Calculated properties

* MgFePt2 [P4/mmm, No. 123], -0.5% (001) biaxial strain: revTPSS D(E) averaged from about 0.2 eV below to about 0.2 eV above EF 0.483 states/eV per atom, mean Fermi velocity ⟨vF⟩ 5.495 10⁵ m/s, spin polarisation in the vicinity of the Fermi level -42.64 %, maximum local spin moment 3.063 μ_B, strain energy 0.666 meV atom⁻¹, mean in-plane stress σ∥ (positive = tensile) -1.290 GPa
* PtLi5 [C2/m, No. 12]: r²SCAN D(E) averaged from about 0.2 eV below to about 0.2 eV above EF 0.363 states/eV per atom
* antiperovskite La3AlC: r²SCAN D(E) averaged from about 0.2 eV below to about 0.2 eV above EF 0.606 states/eV per atom
* NbAsS [Immm, No. 71], +3% axial strain in the [001] direction: PBEsol D(E) averaged from about 0.2 eV below to about 0.2 eV above EF 0.716 states/eV per atom, strain energy 6.994 meV atom⁻¹, applied uniaxial stress (σ > 0 for tension) 4.396 GPa
* Hf2Al [P63/mmc]: HSE06 D(E) averaged from about 0.2 eV below to about 0.2 eV above EF 0.633 states/eV per atom
* NiAu4Sn10(10-11) surface [R-3m, No. 166], d_slab = 7.9 Å: WC D(E) averaged from about 0.2 eV below to about 0.2 eV above EF 0.464 states/eV per atom
* Ti2TaMo2 [R-3m, No. 166]: r2SCAN+SOC D(E) averaged from about 0.2 eV below to about 0.2 eV above EF 1.090 states/eV per atom
* CaRuCuSi2(100) surface [I-4m2, No. 119], d_slab = 9.9 Å: N12 D(E) averaged from about 0.2 eV below to about 0.2 eV above EF 0.531 states/eV per atom
* TaW6Al [R-3m]: r²SCAN D(E) averaged from about 0.2 eV below to about 0.2 eV above EF 0.571 states/eV per atom, VRH shear modulus G 112.0 GPa, polycrystalline Young's modulus (Hill) 295.6 GPa, single-crystal elastic constant C11 445.2 GPa, single-crystal elastic constant C12 205.5 GPa, single-crystal elastic constant C13 173.7 GPa
* 3R-niobium(IV) sulfide [R3m, No. 160], [11-20]–[1-100] shear strain: +1.5%: vdW-DF3-opt2 D(E) averaged from about 0.2 eV below to about 0.2 eV above EF 0.932 states/eV per atom, mean Fermi velocity ⟨vF⟩ 2.290 10⁵ m/s, strain energy 0.773 meV atom⁻¹, shear stress τ 0.867 GPa
* Cu2SnS3 [Imm2]: PBEsol D(E) averaged from about 0.2 eV below to about 0.2 eV above EF 0.067 states/eV per atom
* LaAgCuGa3 [P-6m2]: LAK D(E) averaged from about 0.2 eV below to about 0.2 eV above EF 0.275 states/eV per atom